First-principles data

| Crystal | Space group | System | Method | Result | expt. |
|---|---|---|---|---|---|
| tetragonal Al10La2Pd | I4/mmm | - | r2SCAN | CIELAB lightness 82; CIELAB a* 1; b* coordinate in CIELAB colour space 1; colour coordinate C* (CIELAB) 2 | - |
| monoclinic AsNb2Rb3Se11 | Cc | - | r²SCAN+rVV10 | me* at 8° from [10−1] 0.72 m0; me* at 15° from [101] 3.4 m0; electron effective mass along b 6.0 m0 | - |
| tetragonal CaCuSr2 | P4mm | on the lattice of Sr2CaAu | PBEsol+D3(BJ) | calculated Eg 0.00 eV | - |
| tetragonal Al3Ru4Ti | I4/mmm | - | r2SCAN | shear modulus G 114 GPa; Young's modulus of elasticity 291 GPa; Poisson's ratio 0.28; ρ 8.16 g/cm³; bulk modulus B 224 GPa; elastic anisotropy index Aᵁ 0.03 | - |
| monoclinic I4InNaRb2 | P2/m | - | PET-OMat-S (machine-learned potential) | lowest q = 0 optical phonon frequency ν_opt (minus sign if imaginary) 23.74 cm-1 | - |
| Mg2ScHf3N6 | C2/m | - | r2SCAN | mean Bader effective charge QB of Mg 1.72 e; mean Bader effective charge QB of Sc 1.83 e; mean Bader effective charge QB of Hf 2.28 e; mean Bader effective charge QB of N -2.02 e | - |
| tetragonal GaRu3Ti4 | P4/mmm | - | r2SCAN | ρλ along the worst axis 30.8 ×10⁻¹⁶ Ω m² | - |
| MgF2 | Pbcn | - | r2SCAN | per-axis rms displacement of Mg atoms from equilibrium at 0 K 0.050 Å; per-axis rms displacement of F atoms from equilibrium at 0 K 0.058 Å | - |
| rhombohedral potassium hexafluoroaurate(V) (KAuF6) | R-3m | - | r2SCAN | formation energy relative to the convex hull 6 meV/atom; atomization energy per atom 2.88 eV per atom; ρ 4.81 g/cm³; ΔHf (incl. SOC) -1.725 eV per atom | - |
| Sr2MnZrSe5 | Cmc21 | - | r²SCAN+rVV10 | E_form -1.77 eV per atom | - |
| triclinic Na5O44W14 | P-1 | - | r²SCAN+U | W–O nearest-neighbor distance 1.70 Å; Na–O nearest-neighbor distance 2.16 Å | - |
| rock-salt calcium polonide | - | - | r²SCAN+rVV10 | ρ 6.01 g/cm³; signed distance to the hull of all other phases (positive above) -454 meV/atom; atomization energy per atom 3.97 eV per atom | density 6.04 g/cm³ (halite type) |